[optB86b-vdW] GeBrCl (space group Pmm2): cell volume V (3 atoms) = 82.62 Å³, volume per atom = 27.54 Å³
[r2SCAN meta-GGA] Sr2FeNbO6 (space group P21/c) (remark: not the ground state): unit cell volume = 250.2 Å³, number of atoms in the cell = 20
[r2SCAN meta-GGA] In3AlAs2Bi2 (space group P3m1): unit cell volume = 253.6 Å³, number of atoms in the cell = 8, volume per atom = 31.70 Å³
[rVV10] HfZr2SSe5 (space group Cm): conventional cell volume (Z = 2) = 459.4 Å³, volume per atom = 25.52 Å³
[PBE+U] RuCo5O8 (space group Cm): volume of the unit cell = 305.5 Å³, number of atoms in the cell = 28, volume per atom = 10.91 Å³
[r2SCAN+rVV10] ordered Hg0.375Cd0.625P2 (space group P1): volume of the conventional unit cell = 553.2 Å³, number of atoms in the cell = 24, volume per atom = 23.05 Å³
[MACE-MPA-0 (machine-learned potential)] Au3Zn (space group P63/mmc): volume of the unit cell (8 atoms) = 137.8 Å³
[MACE-MPA-0 (machine-learned potential)] Sn5GeSe6 (space group C2/m): cell volume V (24 atoms) = 643.1 Å³
[r2SCAN meta-GGA] trigonal Li2ZrF6: unit cell volume = 98.55 Å³, number of atoms in the cell = 9
[DFT (PBEsol)] ordered Mg0.8Hg0.2Se0.2Te0.8 (space group I-4): cell volume V (20 atoms) = 639.4 Å³, volume per atom = 31.97 Å³
[DFT-LDA] In2O (space group Pn-3m): cell volume = 121.5 Å³, number of formula units Z = 2
[r2SCAN meta-GGA] LiBa4Ta3O12 (space group Im-3m): unit-cell volume = 554.8 Å³, number of atoms in the cell = 40
[DFT (PBEsol)] CaZn2P2 (space group C2/m): unit cell volume (Z = 2) = 184.9 Å³
[r2SCAN meta-GGA] SrCaLaCu2ZnSi3 (space group Ama2): conventional cell volume (Z = 4) = 782.6 Å³, volume per atom = 21.74 Å³
[DFT (PBEsol)] RuPd2 (space group Immm): unit cell volume (Z = 2) = 84.48 Å³
[r2SCAN meta-GGA] LuY3Te4 (space group Pm-3m): unit-cell volume = 230.5 Å³, number of atoms in the cell = 8
[DFT (PBE)] Cd3HgZn2Te6 (space group P3m1): cell volume V (Z = 1) = 405.6 Å³
[DFT (PBEsol)] Cu2HgIn2Se5 (space group Cm): volume of the unit cell (20 atoms) = 499.4 Å³, volume per atom = 24.97 Å³
[r2SCAN meta-GGA] Ba3Pt3Zn (space group C2/m): unit cell volume (Z = 4) = 763.3 Å³
[PET-OMat-S (machine-learned potential)] VMnAs (space group P4/nmm): cell volume V (6 atoms) = 85.03 Å³, volume per atom = 14.17 Å³
[r2SCAN meta-GGA] Co3Pt2Ni3 (space group Pmmm): unit cell volume = 96.36 Å³, number of atoms in the cell = 8
[r2SCAN meta-GGA] Mg3HgS4 (space group Cmmm): unit cell volume = 298.6 Å³, number of formula units Z = 2
[HSE06 hybrid DFT] CsCuTe3 (space group C2/c): unit cell volume (Z = 4) = 743.6 Å³
[r2SCAN+U+rVV10] RbSrTiBr6 (space group Cc): unit-cell volume (Z = 4) = 1131 Å³
[GAM] TiNi5 (space group C2/m): cell volume (12 atoms) = 138.8 Å³
[r2SCAN+rVV10] CaPtIn (space group Pnma): unit cell volume = 264.7 Å³, number of formula units Z = 4
[r2SCAN meta-GGA] BaTeF8 (space group I-4): cell volume V = 341.2 Å³, number of formula units Z = 2
[DFT (PBEsol)] CO2 (space group P6322): volume of the conventional unit cell (12 atoms) = 105.1 Å³
[r2SCAN meta-GGA] Pb2SnTiO6 (space group Pmm2): unit cell volume (Z = 1) = 132.4 Å³
[DFT-LDA] LaScO3 (space group R3c): cell volume V (hexagonal axes, 30 atoms) = 384.3 Å³
[HSE06 hybrid DFT] Cu2SnS2Se (space group Imm2): unit-cell volume = 257.0 Å³, number of atoms in the cell = 12
[DFT (PBEsol)] Hf2Ni (space group I4/mcm): unit cell volume = 206.3 Å³, number of formula units Z = 4